Simulation summary

Crystal & Symmetry & System & Theory & Result \\
\hline
tetragonal TiNi2Pt & P4/mmm, no. 123 & +1.5% biaxial strain parallel to (001) & PET-MAD-S 1.6 (machine-learned potential) & energy relative to the unstrained cell 5.599 meV/atom; mean in-plane stress, positive in tension 4.572 GPa \\
orthorhombic MgNpO4 & Cmmm, no. 65 & - & r2SCAN+U & volume 12.3 Å³ per atom \\
LiIn2PuI6 & R3 & - & r2SCAN+U & volume 42.0 Å³ per atom \\
tetragonal Zr2MnGa2 & P4/mbm, no. 127 & - & r²SCAN & field gradient Vzz (Zr) -4.86 ×10²¹ V/m²; field gradient's asymmetry (Zr) 0.63; quadrupole coupling size (Zr) 20.7 MHz; highest NQR line (Zr) 5.82 MHz; field gradient Vzz (Mn) 2.78 ×10²¹ V/m²; field gradient's asymmetry (Mn) 0.10 \\